DFT results

compound & space group & functional & energy above the convex hull [meV/atom] & ρ [g/cm3] & formation enthalpy with spin-orbit coupling [eV/atom] \\
\hline
Cs3Tl3CrBr8 & C2/m & r2SCAN+U+rVV10 & 85 & 4.54 & -1.295 \\